When ScSi on Si(111), with interfacial As is calculated with r²SCAN with HSE06 band edges (remark: this method failed its lab check), the ΦBn is 0.38 eV and the ΦBp is 0.74 eV.

We ran r²SCAN+rVV10 on hexagonal NaRbCs4Sb2 (P-6m2) and found that its electron DOS mass mde is 0.19 m0, its effective density of states in the conduction band at 300 K is 2.1e+18 cm^-3, its energy separation to the next conduction band is 1.50 eV, its hole eff. mass is 3.3 m0, its hole density-of-states effective mass is 5.5 m0 and its effective DOS Nv (T = 300 K) is 3.3e+20 cm^-3.